{"formula": "SnGeS3", "sg": "P21/c", "case": "Sn vacancy, in the growth that favours it most", "xc": "r2SCAN+rVV10 with HSE06 band edges", "remark": "further charges may be stable", "formation energy in the +2 charge state with the Fermi level at the valence band maximum [eV]": 1.29, "formation energy in the +1 charge state with the Fermi level at the valence band maximum [eV]": 1.56, "formation energy in the 0 charge state with the Fermi level at the valence band maximum [eV]": 1.64, "formation energy in the -1 charge state with the Fermi level at the valence band maximum [eV]": 1.89, "formation energy in the -2 charge state with the Fermi level at the valence band maximum [eV]": 2.35}
{"formula": "Zn₃BeO₄", "sg": "Pmn2₁", "case": "F-on-O substitution, Wyckoff position 2a at (0, 0.12, 0.61), chemical potentials most favourable to the defect", "xc": "r2SCAN with HSE06 band edges", "formation energy in the +1 charge state with the Fermi level at the valence band maximum [eV]": -2.25, "formation energy in the 0 charge state with the Fermi level at the valence band maximum [eV]": 1.18}
{"formula": "ordered SrZr₀.₇₅Ti₀.₂₅O₃", "sg": "P1̄", "case": "Ti vacancy, defect formation energy minimized over growth conditions", "xc": "r2SCAN with HSE06 band edges", "formation energy in the +4 charge state with the Fermi level at the valence band maximum [eV]": 2.04, "formation energy in the +3 charge state with the Fermi level at the valence band maximum [eV]": 2.26, "formation energy in the +1 charge state with the Fermi level at the valence band maximum [eV]": 4.92, "formation energy in the 0 charge state with the Fermi level at the valence band maximum [eV]": 6.09, "formation energy in the -1 charge state with the Fermi level at the valence band maximum [eV]": 7.99, "formation energy in the -2 charge state with the Fermi level at the valence band maximum [eV]": 9.65}
{"formula": "delafossite CuGaO2", "sg": "R-3m", "case": "interstitial Ga, in the growth that favours it most", "xc": "r2SCAN with HSE06 band edges", "remark": "further charges may be stable", "formation energy in the +3 charge state with the Fermi level at the valence band maximum [eV]": 2.99, "formation energy in the +2 charge state with the Fermi level at the valence band maximum [eV]": 3.11, "formation energy in the +1 charge state with the Fermi level at the valence band maximum [eV]": 3.91}